Calculated properties

Formula	Symmetry	Method	Remark	Result
trigonal LaLiTe2	P3m1	PET-OMat-S (machine-learned potential)	-	unit cell volume (4 atoms) 140.0 Å³
cubic PdTe	F-43m	hybrid DFT (HSE06)	-	cell volume V (8 atoms) 212.3 Å³
tetragonal NbSe2	I41/a	vdW-DF3-opt2	-	unit cell volume 2250 Å³; number of atoms in the cell 96
As2O3	P321	HSE06+D3	-	unit-cell volume (Z = 1) 88.50 Å³
tetragonal Al5RuU	P4/mmm	MACE-MPA-0 (machine-learned potential)	not the ground state	unit-cell volume 127.2 Å³; number of formula units Z 1; volume per atom 18.16 Å³
γ-CuI	F-43m	hybrid DFT (HSE06)	-	cell volume V 226.5 Å³; number of formula units Z 4
hexagonal CHg2Na2S	P-6m2	MACE-MPA-0 (machine-learned potential)	doubtful: it relaxed to a cell whose proportions differ from the given one's by over 8%	conventional cell volume (6 atoms) 127.9 Å³
β-MoTe2	-	rev-vdW-DF2	-	volume of the conventional unit cell (12 atoms) 306.4 Å³; volume per atom 25.53 Å³
orthorhombic BrO7Ta3	Cmcm	DFT (r2SCAN)	-	unit cell volume (44 atoms) 700.5 Å³
Zr3S2Te2Se2	P1	r2SCAN+D3(BJ)	-	unit cell volume 243.2 Å³; number of formula units Z 1; volume per atom 27.02 Å³
orthorhombic C4Hf3Ti	Cmce	PET-OMat-S (machine-learned potential)	-	conventional cell volume (32 atoms) 404.9 Å³
rhombohedral Pb5Se4Te	R-3m	HISS	-	unit-cell volume (hexagonal axes) 902.4 Å³; number of formula units Z 3; volume per atom 30.08 Å³
trigonal Ag2As2CaSr	P-3m1	PET-OMAD-S (machine-learned potential)	-	conventional cell volume 136.6 Å³; number of formula units Z 1
hexagonal PW	P-6m2	BLYP	-	conventional cell volume (Z = 1) 30.76 Å³
Cs2Ag2Ni(SCN)6·2H2O	P21/c	r2SCAN+rVV10	-	unit cell volume 1013 Å³; number of formula units Z 2
monoclinic LuTe3	P21	r2SCAN+rVV10	-	unit cell volume (Z = 6) 800.6 Å³